* SrWMnP2 (I-4m2): r2SCAN E_above_hull 119 meV/atom, cohesive energy (E_coh) 4.67 eV/atom, DOS(E_F) 0.54 per eV per atom, band value of the electronic specific heat coefficient 6.35 mJ/(mol K²), density 6.72 g/cc, spin-orbit-corrected formation energy per atom -0.708 eV/atom
* CoZn₂ (Cmcm, No. 63): r2SCAN E_above_hull 74 meV/atom, cohesive energy (E_coh) 2.55 eV/atom, DOS(E_F) 0.24 per eV per atom, band value of the electronic specific heat coefficient 1.74 mJ/(mol K²), density 8.47 g/cc
* V5Mo2Ir (I4/mmm): r2SCAN E_above_hull 16 meV/atom, cohesive energy (E_coh) 5.55 eV/atom, DOS(E_F) 0.47 per eV per atom, band value of the electronic specific heat coefficient 8.88 mJ/(mol K²), density 9.62 g/cc, spin-orbit-corrected formation energy per atom -0.334 eV/atom
* Fe₂RhPt₄Cu (P4mm, No. 99): r2SCAN E_above_hull 67 meV/atom, cohesive energy (E_coh) 5.41 eV/atom, DOS(E_F) 0.57 per eV per atom, band value of the electronic specific heat coefficient 10.64 mJ/(mol K²), density 15.69 g/cc, spin-orbit-corrected formation energy per atom -0.220 eV/atom
* La₃Pt₄Al₄ (Immm, No. 71): r2SCAN E_above_hull 0.0 meV/atom, cohesive energy (E_coh) 5.63 eV/atom, DOS(E_F) 0.43 per eV per atom, band value of the electronic specific heat coefficient 11.2 mJ/(mol K²), density 9.60 g/cc, spin-orbit-corrected formation energy per atom -1.170 eV/atom
* Y₃GaAl₂ (P3̄m1, No. 164): r2SCAN E_above_hull 76 meV/atom, cohesive energy (E_coh) 4.23 eV/atom, DOS(E_F) 0.33 per eV per atom, band value of the electronic specific heat coefficient 4.68 mJ/(mol K²), density 4.67 g/cc
* Pd4CuIn (C2/m): r2SCAN E_above_hull 57 meV/atom, cohesive energy (E_coh) 4.10 eV/atom, DOS(E_F) 0.36 per eV per atom, band value of the electronic specific heat coefficient 5.16 mJ/(mol K²), density 11.03 g/cc
* Rh5Zn3 (Cmmm): r2SCAN E_above_hull 92 meV/atom, cohesive energy (E_coh) 4.19 eV/atom, DOS(E_F) 0.87 per eV per atom, band value of the electronic specific heat coefficient 16.48 mJ/(mol K²), density 10.89 g/cc
* La₃RhIn (C2/m, No. 12): r2SCAN E_above_hull 74 meV/atom, cohesive energy (E_coh) 4.49 eV/atom, DOS(E_F) 0.87 per eV per atom, band value of the electronic specific heat coefficient 10.30 mJ/(mol K²), density 6.73 g/cc
* La₂Cu₄AgGe₃ (P4̄m2, No. 115): r2SCAN E_above_hull 40 meV/atom, cohesive energy (E_coh) 4.28 eV/atom, DOS(E_F) 0.32 per eV per atom, band value of the electronic specific heat coefficient 7.6 mJ/(mol K²), density 7.75 g/cc
* Ta₂RhB₂ (P4/mbm, No. 127): r2SCAN E_above_hull 79 meV/atom, cohesive energy (E_coh) 7.46 eV/atom, DOS(E_F) 0.49 per eV per atom, band value of the electronic specific heat coefficient 5.85 mJ/(mol K²), density 13.68 g/cc, spin-orbit-corrected formation energy per atom -0.717 eV/atom
* Ac2GeTe (R-3m): r2SCAN+rVV10 E_above_hull 0.0 meV/atom, cohesive energy (E_coh) 5.01 eV/atom, DOS(E_F) 0.05 per eV per atom, band value of the electronic specific heat coefficient 0.48 mJ/(mol K²), density 7.45 g/cc, spin-orbit-corrected formation energy per atom -1.445 eV/atom
* CrAuSn₄ (P4/mcc, No. 124): r2SCAN E_above_hull 89 meV/atom, cohesive energy (E_coh) 3.29 eV/atom, DOS(E_F) 0.39 per eV per atom, band value of the electronic specific heat coefficient 5.58 mJ/(mol K²), density 8.86 g/cc, spin-orbit-corrected formation energy per atom 0.040 eV/atom
* BaSrAg₂ (Fm3̄m, No. 225): r2SCAN E_above_hull 54 meV/atom, cohesive energy (E_coh) 2.62 eV/atom, DOS(E_F) 0.79 per eV per atom, band value of the electronic specific heat coefficient 7.40 mJ/(mol K²), density 5.73 g/cc
* Sr₃CuAg₂ (Pnma, No. 62): r2SCAN E_above_hull 25 meV/atom, cohesive energy (E_coh) 2.70 eV/atom, DOS(E_F) 0.49 per eV per atom, band value of the electronic specific heat coefficient 6.96 mJ/(mol K²), density 4.85 g/cc
* CdMnPtO₆ (P3̄1c, No. 163): r2SCAN E_above_hull 119 meV/atom, cohesive energy (E_coh) 4.10 eV/atom, DOS(E_F) 0.32 per eV per atom, band value of the electronic specific heat coefficient 6.75 mJ/(mol K²), density 7.27 g/cc, spin-orbit-corrected formation energy per atom -1.107 eV/atom